Calculated properties

## AlIO6Sr (P-31c)
r²SCAN results
magnetic moment per formula unit: 0.00 μB

## CoPd4 (I4/mmm)
r²SCAN results
total magnetic moment: 3.17 μB/formula unit

## HgPd2Ra2 (Immm)
r²SCAN results
total magnetic moment: 0.00 μB/formula unit

## CoErRu (Imma)
r²SCAN results
remark: 4f moments left out
net magnetic moment: 0.00 μB/formula unit

## RhTeCl (Pmmn)
r2SCAN+rVV10 results
total spin moment per formula unit: 0.00 μB

## Fe3PdB2 (P-1)
r²SCAN results
net moment per formula unit: 7.3 μB

## MnPt4 (I4/m)
r²SCAN results
magnetic moment: 0.00 μB per formula unit

## MgHfMn2 (Pmc21)
r²SCAN results
net moment: 0.00 μB/formula unit